Crystal	Space group	System	Theory	Remark	Result
ScZrSb2	P4/mmm	spin-orbit: if heavy	the bands' velocities (r²SCAN, with PBEsol's spin-orbit correction)	-	bare plasma frequency from the r2SCAN functional, after any correction for spin-orbit effects 4.17 eV
SmPd2Ge2	I4/mmm	-	r2SCAN meta-GGA	-	atomic volume 19 Å3/atom
Mn4InC2As	P-6m2	-	r2SCAN meta-GGA	-	principal component of the electric field gradient at the indium site -14.1 ×10²¹ V/m²; In quadrupolar asymmetry parameter η_Q 0.00; absolute value of eQV_zz/h at the indium nucleus 262 MHz; In NQR frequency ν_NQR (highest line) 43.7 MHz; principal component of the electric field gradient at the carbon site 0.53 ×10²¹ V/m²; C quadrupolar asymmetry parameter η_Q 0.00
NaLiSrBr4	Cm	1 GPa	HSE06 hybrid DFT	-	lowest zone-center optical phonon frequency (negative if imaginary) 31.23 cm^-1
Ba2Pd4AuSn3	P-4m2	-	r2SCAN meta-GGA	-	color coordinate L* 77; colour parameter a* 2; b* value 11; C* 11
Zr3AuC	Cmcm	-	r2SCAN meta-GGA	-	principal component of the electric field gradient at the carbon site 0.38 ×10²¹ V/m²
P-3m1 SnSe2(0001) on P63/mmc ScAl3C3(0001)	-	-	r²SCAN+rVV10	-	work of separation per unit area 1.41 J/m²; minimum interfacial distance 2.80 Å
MgFe4(PO4)4	P-1	-	HSE06 hybrid DFT	-	calculated minimum direct band gap 2.47 eV
Li6MgH8	Fm-3m	-	r2SCAN meta-GGA	-	principal component of the electric field gradient at the lithium site 0.00 ×10²¹ V/m²; principal component of the electric field gradient at the magnesium site 0.00 ×10²¹ V/m²
Si0.55Al0.45O1.06N0.476 glass	-	-	r²SCAN+rVV10	a learned potential made the glass	density 2.92 g/cm³
B-tantalum pentoxide	C2/c	H interstitial, defect formation energy minimized over growth conditions	r²SCAN with HSE06 band edges	-	E_form at the VBM (q = +1) -2.47 eV; E_form at the VBM (q = -1) 6.15 eV
Ta3V3C	I41/amd	-	r²SCAN, quasi-harmonic to first order	-	α_V/3 at 300 K (r2SCAN) 5.9 ppm/°C; average linear thermal expansion coefficient from 300 to 1000 K calculated with r2SCAN 6.4 ppm/°C; mode-averaged Grüneisen parameter at 300 K calculated with the r²SCAN functional 1.33; thermal pressure coefficient αK_T at 300 K calculated with r²SCAN 3.44 MPa/K
ScZr2Pd2	P4/mbm	-	r2SCAN meta-GGA	-	worst-axis resistivity scaling figure of merit ρ_0 × λ 19.9 ×10⁻¹⁶ Ω m²
In2HfI6	R-3	-	r²SCAN+rVV10	-	atomic volume 40 Å3/atom
Y4Ni2Ga5	P2/m	-	r2SCAN meta-GGA	-	real dielectric function ε_1(633 nm) -6.2; ε_2 at 633 nm 15
ScVSbO6	C2/c	-	r²SCAN+U	-	average QTAIM atomic volume of Sc 8.8 Å^3; average QTAIM atomic volume of V 6.8 Å^3; average QTAIM atomic volume of Sb 8.8 Å^3; average QTAIM atomic volume of O 12.9 Å^3
Tl2U3SbO12	C2/m	-	HSE06 hybrid DFT	-	calculated E_gap 2.9 eV
Na3BiO(OH)4·2H2O	P-1	-	r²SCAN+rVV10	-	IE (monolayer) 5.37 eV; single-layer electron affinity 1.15 eV; monolayer thickness between outermost atomic centers 8.47 Å; bulk layer spacing d 8.01 Å; closest atomic contact between neighboring layers 1.58 Å
yttrium titanium tantalate (YTiTaO6)	P2/m	(11-1) slab	r2SCAN meta-GGA	-	γ_surf 0.9 J/m²
PdAg3Au2	P6/mmm	-	r2SCAN meta-GGA	-	Pd 4d projected DOS at the Fermi level (states/eV per Pd atom) 0.36; Ag 4d projected DOS at the Fermi level (states/eV per Ag atom) 0.043; Au 5d projected DOS at the Fermi level (states/eV per Au atom) 0.078
baddeleyite (zirconia)	-	Nb-for-Zr substitution adjacent to a Si-for-Zr substitution	HSE06 hybrid DFT	some electrons of Si_Zr(-2) may be the host's own	E_bind for E_F at the CBM (positive means attraction) -0.17 eV
SnSe3	P21/m	-	r²SCAN+rVV10	-	real dielectric function ε_1(633 nm) 4.3; ε_2 at 633 nm 16
PdPt4S8	R-3m	T = 300 K	r2SCAN meta-GGA	metallic, and in good metals electrons carry most of the heat; the lattice part leaves out scattering by electrons, so may be too high	phonon thermal conductivity in the a direction inside one 100 nm grain 2.8 W m-1 K-1; intragrain lattice thermal conductivity along b for a grain size of 100 nm 2.8 W m-1 K-1; lattice thermal conductivity along the c axis within a single 100 nm grain 0.57 W m-1 K-1
Sc2Ni2Zn	Immm	ε_biax = -1.5% in the (010) plane	r2SCAN meta-GGA	-	average DOS within approximately ±0.2 eV of the Fermi level 0.605 states/eV per atom; strain energy per atom 4.761 meV atom⁻¹; average in-plane stress (tensile positive) -3.032 GPa
La2ZnPtO6	P21/c	-	the RPA on the bulk modulus (on r²SCAN's orbitals)	-	RPA bulk modulus 166.8 GPa
SrTiO3	Imma	-	MVS	-	median optical transition energy 6.341 eV
C28H28CuN2O8	P-1	-	r²SCAN+rVV10	-	b-axis hole effective mass 1.4 m_0; effective mass of holes at 2° to the a-axis 30 m_0
Bi4As2S3	P-3m1	-	HSE06 hybrid DFT	-	calculated minimum direct band gap 1.09 eV
SrFeB	P4/nmm	-	r²SCAN+rVV10	-	monolayer thickness between outermost atomic centers 4.94 Å; strain ε of the layer when freed from the bulk 0.0 %; bulk layer spacing d 8.76 Å; closest atomic contact between neighboring layers 4.53 Å
VCoGa2	P4/mmm	-	HSE06 hybrid DFT	-	θ_D^el 478.1 K
KTl2TaSe4	I-42m	-	r²SCAN+rVV10 shifted to the HSE06 gap	-	photon energy at which the direct absorption coefficient reaches 1 μm⁻¹ 2.99 eV; calculated blueshift of the absorption onset from the bandgap 0.18 eV; photon energy at which the direct absorption coefficient reaches 10 μm⁻¹ 3.22 eV; coefficient of direct absorption for 589 nm light 0.00 per μm; ideal PCE at 0.5 μm absorber thickness (direct transitions only) 4.6 %
Mg13Co	C2/m	-	r2SCAN meta-GGA	-	total magnetic moment per atom 0.0 Bohr magnetons per atom